[r2SCAN+rVV10] GaF₃·3H₂O in R3m: ab-plane effective electron mass = 0.51 mₑ, electron effective mass along c = 0.57 mₑ
[DFT-r2SCAN] BaCa₅Zn₆ in Cmmm (remark: metallic, and in good metals electrons carry most of the heat): Pugh's ratio B/G = 1.71, longitudinal sound velocity = 3.88 km s⁻¹, shear-wave speed cs = 2.22 km s⁻¹, mean sound velocity vm = 2.47 km s⁻¹, Debye characteristic temperature = 248 K, theoretical minimum κL = 0.53 W m⁻¹ K⁻¹
[DFT-r2SCAN] GeS₂ in I-42d: distance to the convex hull = 7 meV atom⁻¹, crystal binding energy relative to isolated atoms = 3.66 eV/atom, volumetric mass density = 3.13 g/cm^3 [experiment: GeS2 (phase not stated): cohesive energy 3.63 eV per atom (heats of formation), density 3.01 g/cm³]
[r2SCAN+rVV10] NdScSb in I4/mmm: volumetric mass density = 6.32 g/cm^3
[DFT-r2SCAN] Sc₂CrRh₉ in P4/mmm: logarithmic volume derivative of the magnetic moment = 1.29, bulk modulus = 214 GPa
[r2SCAN+rVV10] CdCON2H4Cl2 in P-1: n-type DOS effective mass = 0.60 mₑ, 300 K effective density of conduction-band states NC = 1.2e+19 cm⁻³, CB1–CB2 separation = 0.77 eV, hole mass = 14 mₑ, DOS effective mass m*_DOS (holes) = 15 mₑ, effective density of states in the valence band at 300 K = 1.4e+21 cm⁻³
[DFT-r2SCAN] AcTcO4F2 in P1: number of electrons in occupied 2p states per O atom = 4.6, DOS-weighted average of E − E_VBM over occupied O 2p states = -1.68 eV, number of electrons in occupied 2p states per F atom = 5.6, DOS-weighted average of E − E_VBM over occupied F 2p states = -1.15 eV
[r2SCAN+U] CmV(PO₄)₂ in C2: absolute local spin moment on curium including SOC = 6.32 μ_B, V-site μ_spin magnitude (incl. SOC) = 1.51 μ_B
[DFT-r2SCAN] Ca₃AuSn₂ in P4/mmm: color coordinate L* = 83, color coordinate a* = 1, CIE 1976 b* coordinate = 17, C*ab = 17
[r2SCAN+rVV10] MoTi₂SiC₄ in P3m1: electronic density of states near the Fermi level (within about 0.2 eV) = 0.316 states/eV per atom
[r2SCAN+U] RbCr(SO4)2 in P-3, at 600 K: median phonon group velocity (heat-carrying modes) = 2.8 km s⁻¹, median relaxation time of heat-carrying phonons = 0.84 ps
[DFT-r2SCAN] Zr₂CP in R-3m: ηQ(P) = 0.00
[DFT-r2SCAN] Ga₆PAs₅ in P-4m2, neutral Ga antisite on the As site (site 3 of 3), 24-atom simulation cell, with respect to the elemental phases: formation enthalpy = 2.29 eV
[r2SCAN with spin–orbit coupling] CdSnSbAs in I2₁2₁2₁ (remark: The undoped crystal's own electrons and holes change the coefficient by 10 μV/K or more up to 10¹⁹ per cm³ at 300 K, up to 10¹⁹ at 600 K and up to 10²⁰ at 900 K, and the second set's often at heavier doping and lower temperature too. Those values, of which some even have their sign reversed, hang on the gap, and on giving electrons and holes the same relaxation time. r2SCAN usually makes a gap too narrow. HSE06 gives these bands a gap of 0.01 eV): Seebeck coefficient Sa of the undoped material at 300 K = -61 uV/K, Seebeck coefficient Sa of the undoped material at 600 K = -70 uV/K, Seebeck coefficient Sa of the undoped material at 900 K = -82 uV/K, intrinsic Seebeck coefficient along the b axis at 300 K = -57 uV/K, intrinsic Seebeck coefficient along the b axis at 600 K = -70 uV/K, intrinsic Seebeck coefficient along the b axis at 900 K = -84 uV/K
[DFT-PBEsol] Pd₇Ga in Fm-3m, in the Pd₇Sn lattice: lowest zone-center optical phonon frequency (negative if imaginary) = 52.49 cm⁻¹, electron-phonon coupling parameter = 0.327, electronic MFP λe (T = 300 K) = 4.729 nm
[DFT-r2SCAN] Ti6CoP2 in P-62m: bulk modulus B0 = 157 GPa